With r²SCAN, we obtain for tetragonal Pt9AuSn2 (P4/mmm) an unscreened Drude plasma energy of 4.21 eV, a minimum unscreened plasma energy over polarizations of 3.38 eV, a lowest-energy plasmon of 23.26 eV, a LSPR quality factor −ε′/ε″ (λ = 633 nm) of 0.30, a solar absorptance of an opaque sample of 37 % and a daylight transmission at 10 nm thickness of 17 %.

With r²SCAN, we obtain for YRhGa (Pnma) an unscreened Drude plasma energy of 3.74 eV, a minimum unscreened plasma energy over polarizations of 1.97 eV, a lowest-energy plasmon of 14.21 eV, a LSPR quality factor −ε′/ε″ (λ = 633 nm) of 0.04, a solar absorptance of an opaque sample of 40 % and a daylight transmission at 10 nm thickness of 27 %.

Calculations on trigonal BiAuSe (P3m1) with r2SCAN+rVV10 yield an unscreened Drude plasma energy of 4.25 eV, a minimum unscreened plasma energy over polarizations of 4.15 eV, a lowest-energy plasmon of 11.11 eV, a LSPR quality factor −ε′/ε″ (λ = 633 nm) of 0.56, a solar absorptance of an opaque sample of 27 % and a daylight transmission at 10 nm thickness of 11 %.

With r²SCAN, we obtain for orthorhombic La5RhIn2 (Pbam) an unscreened Drude plasma energy of 1.98 eV, a lowest-energy plasmon of 11.41 eV, a LSPR quality factor −ε′/ε″ (λ = 633 nm) of 0.12, a solar absorptance of an opaque sample of 43 %, a daylight transmission at 10 nm thickness of 28 % and a hyperbolic bandwidth of 0.00 eV.

With r²SCAN, we obtain for hexagonal Mg2Zr3Au3 (P63/mcm) an unscreened Drude plasma energy of 2.17 eV, a minimum unscreened plasma energy over polarizations of 1.73 eV, a lowest-energy plasmon of 12.47 eV, a LSPR quality factor −ε′/ε″ (λ = 633 nm) of 0.33, a solar absorptance of an opaque sample of 40 % and a daylight transmission at 10 nm thickness of 22 %.

With r²SCAN, we obtain for monoclinic RhAu2Zn6 (C2/m) an unscreened Drude plasma energy of 5.96 eV, a minimum unscreened plasma energy over polarizations of 5.26 eV, a lowest-energy plasmon of 12.70 eV, a LSPR quality factor −ε′/ε″ (λ = 633 nm) of 0.12, a solar absorptance of an opaque sample of 35 % and a daylight transmission at 10 nm thickness of 20 %.

Calculations on Mg3PdZn2 (Cmmm) with r²SCAN yield an unscreened Drude plasma energy of 7.20 eV, a minimum unscreened plasma energy over polarizations of 6.62 eV, a lowest-energy plasmon of 12.04 eV, a LSPR quality factor −ε′/ε″ (λ = 633 nm) of 1.5, a solar absorptance of an opaque sample of 19 % and a daylight transmission at 10 nm thickness of 22 %.

Calculations on tetragonal CoZn4 (I4/m) with r²SCAN yield an unscreened Drude plasma energy of 5.30 eV, a minimum unscreened plasma energy over polarizations of 5.20 eV, a lowest-energy plasmon of 13.45 eV, a LSPR quality factor −ε′/ε″ (λ = 633 nm) of 0.02, a solar absorptance of an opaque sample of 38 % and a daylight transmission at 10 nm thickness of 15 %.

With r²SCAN, we obtain for orthorhombic ZrPtAu (Cmcm) an unscreened Drude plasma energy of 4.53 eV, a minimum unscreened plasma energy over polarizations of 4.33 eV, a lowest-energy plasmon of 12.14 eV, a solar absorptance of an opaque sample of 54 %, a daylight transmission at 10 nm thickness of 26 % and a hyperbolic bandwidth of 0.00 eV.

With r²SCAN, we obtain for tetragonal Ti4MnCo3 (P4/mmm) an unscreened Drude plasma energy of 3.78 eV, a minimum unscreened plasma energy over polarizations of 3.46 eV, a lowest-energy plasmon of 15.91 eV, a solar absorptance of an opaque sample of 46 %, a daylight transmission at 10 nm thickness of 16 % and a hyperbolic bandwidth of 0.00 eV.

Calculations on Ho3Ru2Ge3 (Cmcm) with r²SCAN yield an unscreened Drude plasma energy of 2.22 eV, a minimum unscreened plasma energy over polarizations of 1.83 eV, a lowest-energy plasmon of 16.96 eV, a solar absorptance of an opaque sample of 51 %, a daylight transmission at 10 nm thickness of 32 % and a hyperbolic bandwidth of 0.00 eV.

With r²SCAN, we obtain for CaY2Ag3 (P-3m1) an unscreened Drude plasma energy of 4.17 eV, a minimum unscreened plasma energy over polarizations of 3.77 eV, a lowest-energy plasmon of 11.20 eV, a LSPR quality factor −ε′/ε″ (λ = 633 nm) of 0.66, a solar absorptance of an opaque sample of 35 % and a daylight transmission at 10 nm thickness of 51 %.

With r²SCAN, we obtain for hexagonal SrPd3CuB (P6/mmm) an unscreened Drude plasma energy of 4.07 eV, a minimum unscreened plasma energy over polarizations of 2.58 eV, a lowest-energy plasmon of 8.05 eV, a LSPR quality factor −ε′/ε″ (λ = 633 nm) of 0.11, a solar absorptance of an opaque sample of 42 % and a daylight transmission at 10 nm thickness of 24 %.

With r²SCAN, we obtain for monoclinic Mg2InSi (P21/m) an unscreened Drude plasma energy of 5.10 eV, a minimum unscreened plasma energy over polarizations of 4.61 eV, a lowest-energy plasmon of 12.94 eV, a solar absorptance of an opaque sample of 36 %, a daylight transmission at 10 nm thickness of 11 % and a hyperbolic bandwidth of 0.00 eV.

Calculations on monoclinic Zr6C3O2N (C2/m) with r²SCAN yield an unscreened Drude plasma energy of 4.82 eV, a minimum unscreened plasma energy over polarizations of 3.70 eV, a lowest-energy plasmon of 16.23 eV, a LSPR quality factor −ε′/ε″ (λ = 633 nm) of 1.2, a solar absorptance of an opaque sample of 35 % and a daylight transmission at 10 nm thickness of 56 %.

Calculations on monoclinic Ba2Ag3Zn2 (C2/m) with r²SCAN yield an unscreened Drude plasma energy of 3.39 eV, a minimum unscreened plasma energy over polarizations of 2.99 eV, a lowest-energy plasmon of 7.38 eV, a LSPR quality factor −ε′/ε″ (λ = 633 nm) of 0.55, a solar absorptance of an opaque sample of 36 % and a daylight transmission at 10 nm thickness of 34 %.